[PET-OMATPES (a learned potential that was trained on r2SCAN), at its own relaxed structure and not DFT's] NaBO2 in R-3c: unit cell volume (hexagonal axes, Z = 18) = 766.8 Å³, volume per atom = 10.65 Å³
[SCAN] LiIrAl2 in Fm-3m: unit cell volume (Z = 4) = 212.7 Å³
[LDA] LaAgZn2 in Fm-3m: conventional cell volume = 307.7 Å³, number of atoms in the cell = 16
[PET-OMAD-S (machine-learned potential)] SbF3 in Pnma: cell volume V = 250.5 Å³, number of atoms in the cell = 16
[r²SCAN] Sc6SiS4 in Cmcm: conventional cell volume (Z = 4) = 820.6 Å³
[r²SCAN] La3AsOS2 in C2/m: unit cell volume = 707.4 Å³, number of formula units Z = 4, volume per atom = 25.26 Å³
[r²SCAN] CaYIr3Zn in R3m: cell volume V (hexagonal axes, 18 atoms) = 317.9 Å³
[EAM (force field)] Ti2Pt in I4/mmm: unit-cell volume = 101.6 Å³, number of atoms in the cell = 6